Calculated properties

When β-zirconium nitride bromide is calculated with r²SCAN+rVV10, the phonon cutoff frequency is 707 cm-1, the ωLO,max at Γ is 664 cm-1, the phonon band center is 295 cm-1, the Debye characteristic temperature from the first moment of the phonon spectrum is 566 K, the widest phononic band gap is 102 cm-1 and the zero-point energy is 54.8 meV per atom.
When I4/mmm TiAl3(101) on R-3c AlF3(11-20) is calculated with r²SCAN+rVV10, the shortest distance across the interface is 1.88 Å and the interfacial dipole is -1.69 eV.